Computed values

With AFQMC on cohesion (against r2SCAN), we obtain for BaBe₂(BO₃)₂ (C2/m, No. 12) a correction by AFQMC to the cohesive energy of -0.10 eV per atom. Calculations on chalcopyrite beryllium silicon nitride with AFQMC on cohesion (against r2SCAN) yield a correction by AFQMC to the cohesive energy of -0.01 eV per atom. Calculations on wurtzite aluminum nitride (P6₃mc, No. 186) with AFQMC on cohesion (against r2SCAN) yield a correction by AFQMC to the cohesive energy of 0.02 eV per atom. Calculations on BeB₂C₂ (Cc, No. 9) with AFQMC on cohesion (against r2SCAN) yield a correction by AFQMC to the cohesive energy of -0.18 eV per atom.